LAK run on Pb3Si3N8 in P-6 (remark: doubtful) finished: hole effective mass (harmonic mean over directions) = 1.534 m₀
r2SCAN run on TaScO4 in I-4m2 finished: hole effective mass (harmonic mean over directions) = 1.868 m₀